DFT results

| Compound | Space group | Functional | Result |
|---|---|---|---|
| Ga1 Pt4 Y1 | Cmcm | DFT (r2SCAN) | plasma frequency 3.56 eV; root-mean-square Fermi velocity 4.58 ×10⁵ m/s; ρλ 20.1 ×10⁻¹⁶ Ω m²; minimum plasma energy ħω_p 2.20 eV; ħω_p (max) 4.80 eV; ρλ product along the best axis 12.1 ×10⁻¹⁶ Ω m² |
| Au1 Ba1 Ga2 Ni1 | P4/nmm | DFT (r2SCAN) | plasma frequency 4.39 eV; root-mean-square Fermi velocity 5.43 ×10⁵ m/s; ρλ 14.6 ×10⁻¹⁶ Ω m²; minimum plasma energy ħω_p 2.87 eV; ħω_p (max) 4.97 eV; ρλ product along the best axis 11.4 ×10⁻¹⁶ Ω m² |
| Ag7 Au3 Sb1 | P3m1 | DFT (r2SCAN) | plasma frequency 4.94 eV; root-mean-square Fermi velocity 8.19 ×10⁵ m/s; ρλ 17.3 ×10⁻¹⁶ Ω m²; minimum plasma energy ħω_p 4.55 eV; ħω_p (max) 5.65 eV; ρλ product along the best axis 13.5 ×10⁻¹⁶ Ω m² |
| Ir2 Sb3 Sr3 | Cmcm | r2SCAN+rVV10 | plasma frequency 2.94 eV; root-mean-square Fermi velocity 3.98 ×10⁵ m/s; ρλ 25.6 ×10⁻¹⁶ Ω m²; minimum plasma energy ħω_p 1.85 eV; ħω_p (max) 4.08 eV; ρλ product along the best axis 15.0 ×10⁻¹⁶ Ω m² |
| Pd2 Pt1 Ta1 | I-4m2 | DFT (r2SCAN) | plasma frequency 4.50 eV; root-mean-square Fermi velocity 6.07 ×10⁵ m/s; ρλ 15.4 ×10⁻¹⁶ Ω m²; minimum plasma energy ħω_p 4.44 eV; ħω_p (max) 4.62 eV; ρλ product along the best axis 14.1 ×10⁻¹⁶ Ω m² |
| Mg1 Zn2 Zr2 | Cmmm | DFT (r2SCAN) | plasma frequency 3.41 eV; root-mean-square Fermi velocity 3.46 ×10⁵ m/s; ρλ 15.4 ×10⁻¹⁶ Ω m²; minimum plasma energy ħω_p 3.02 eV; ħω_p (max) 3.77 eV; ρλ product along the best axis 13.7 ×10⁻¹⁶ Ω m² |
| Y4AgAl | P4/mmm | DFT (r2SCAN) | plasma frequency 2.78 eV; root-mean-square Fermi velocity 3.60 ×10⁵ m/s; ρλ 23.7 ×10⁻¹⁶ Ω m²; minimum plasma energy ħω_p 1.41 eV; ħω_p (max) 3.26 eV; ρλ product along the best axis 17.5 ×10⁻¹⁶ Ω m² |
| In2 La8 Pd1 | Immm | DFT (r2SCAN) | plasma frequency 2.33 eV; root-mean-square Fermi velocity 2.54 ×10⁵ m/s; ρλ 24.9 ×10⁻¹⁶ Ω m²; minimum plasma energy ħω_p 2.05 eV; ħω_p (max) 2.77 eV; ρλ product along the best axis 19.4 ×10⁻¹⁶ Ω m² |
| Ga1 Nb1 Rh1 Ru1 | F-43m | DFT (r2SCAN) | plasma frequency 2.93 eV; root-mean-square Fermi velocity 2.78 ×10⁵ m/s; ρλ 17.6 ×10⁻¹⁶ Ω m²; degree of transport spin polarisation 63 % |
| Cu1 Se8 Zr4 | F-43m | DFT (r2SCAN) | plasma frequency 2.30 eV; root-mean-square Fermi velocity 4.01 ×10⁵ m/s; ρλ 38.4 ×10⁻¹⁶ Ω m² |
| Ge1 Rh1 Ru1 Zn1 | F-43m | DFT (r2SCAN) | plasma frequency 6.16 eV; root-mean-square Fermi velocity 8.27 ×10⁵ m/s; ρλ 11.0 ×10⁻¹⁶ Ω m² |
| Ca3 Mn1 N4 | Pmn2<sub>1</sub> | DFT (r2SCAN) | plasma frequency 0.64 eV; root-mean-square Fermi velocity 0.83 ×10⁵ m/s; ρλ 105 ×10⁻¹⁶ Ω m²; minimum plasma energy ħω_p 0.47 eV; ħω_p (max) 0.86 eV; ρλ product along the best axis 63.1 ×10⁻¹⁶ Ω m² |
| CaIr2Al9 | I41/amd | DFT (r2SCAN) | plasma frequency 2.58 eV; root-mean-square Fermi velocity 3.37 ×10⁵ m/s; ρλ 27.3 ×10⁻¹⁶ Ω m²; minimum plasma energy ħω_p 2.14 eV; ħω_p (max) 3.29 eV; ρλ product along the best axis 17.6 ×10⁻¹⁶ Ω m² |
| ScCoAl | Pnma | DFT (r2SCAN) | plasma frequency 2.06 eV; root-mean-square Fermi velocity 2.30 ×10⁵ m/s; ρλ 29.2 ×10⁻¹⁶ Ω m²; minimum plasma energy ħω_p 1.61 eV; ħω_p (max) 2.63 eV; ρλ product along the best axis 18.8 ×10⁻¹⁶ Ω m² |
| In2 Li1 Sr3 | P-3m1 | DFT (r2SCAN) | plasma frequency 2.27 eV; root-mean-square Fermi velocity 3.66 ×10⁵ m/s; ρλ 38.1 ×10⁻¹⁶ Ω m²; minimum plasma energy ħω_p 2.18 eV; ħω_p (max) 2.32 eV; ρλ product along the best axis 36.2 ×10⁻¹⁶ Ω m² |
| MgPd6In5 | Cmmm | DFT (r2SCAN) | plasma frequency 7.06 eV; root-mean-square Fermi velocity 10.2 ×10⁵ m/s; ρλ 10.3 ×10⁻¹⁶ Ω m²; minimum plasma energy ħω_p 6.98 eV; ħω_p (max) 7.15 eV; ρλ product along the best axis 9.99 ×10⁻¹⁶ Ω m² |
| Mn1 Te6 Ti3 | R-3 | DFT (r2SCAN) | plasma frequency 1.84 eV; root-mean-square Fermi velocity 2.67 ×10⁵ m/s; ρλ 43.3 ×10⁻¹⁶ Ω m²; minimum plasma energy ħω_p 0.66 eV; ħω_p (max) 2.20 eV; ρλ product along the best axis 30.6 ×10⁻¹⁶ Ω m² |
| Pd2 Sr4 Zn1 | Cm | DFT (r2SCAN) | plasma frequency 2.28 eV; root-mean-square Fermi velocity 3.71 ×10⁵ m/s; minimum plasma energy ħω_p 2.06 eV; ħω_p (max) 2.62 eV |
| Cu1 S8 Sn4 | F-43m | DFT (r2SCAN) | plasma frequency 2.63 eV; root-mean-square Fermi velocity 5.13 ×10⁵ m/s; ρλ 36.5 ×10⁻¹⁶ Ω m² |
| Cl8 Fr1 V2 | C2/m | r2SCAN+U+rVV10 | plasma frequency 0.53 eV; root-mean-square Fermi velocity 0.68 ×10⁵ m/s; ρλ 124 ×10⁻¹⁶ Ω m²; minimum plasma energy ħω_p 0.24 eV; ħω_p (max) 0.71 eV; ρλ product along the best axis 74.0 ×10⁻¹⁶ Ω m² |
| Mo1 Ni4 Ru1 | Cmcm | DFT (r2SCAN) | plasma frequency 3.42 eV; root-mean-square Fermi velocity 2.73 ×10⁵ m/s; ρλ 13.1 ×10⁻¹⁶ Ω m²; minimum plasma energy ħω_p 2.84 eV; ħω_p (max) 4.04 eV; ρλ product along the best axis 9.54 ×10⁻¹⁶ Ω m² |
| Cu4 Hf1 Sc2 Si4 | Immm | DFT (r2SCAN) | plasma frequency 3.21 eV; root-mean-square Fermi velocity 4.62 ×10⁵ m/s; ρλ 24.9 ×10⁻¹⁶ Ω m²; minimum plasma energy ħω_p 2.82 eV; ħω_p (max) 3.54 eV; ρλ product along the best axis 21.3 ×10⁻¹⁶ Ω m² |
| Au9 Y1 Zn3 | C2/m | DFT (r2SCAN) | plasma frequency 5.31 eV; root-mean-square Fermi velocity 7.69 ×10⁵ m/s; ρλ 14.2 ×10⁻¹⁶ Ω m²; minimum plasma energy ħω_p 5.04 eV; ħω_p (max) 5.47 eV; ρλ product along the best axis 13.4 ×10⁻¹⁶ Ω m² |
| Ge1 La1 Rh2 Sb1 | P4/nmm | DFT (r2SCAN) | plasma frequency 3.62 eV; root-mean-square Fermi velocity 4.36 ×10⁵ m/s; ρλ 17.6 ×10⁻¹⁶ Ω m²; minimum plasma energy ħω_p 1.92 eV; ħω_p (max) 4.22 eV; ρλ product along the best axis 13.1 ×10⁻¹⁶ Ω m² |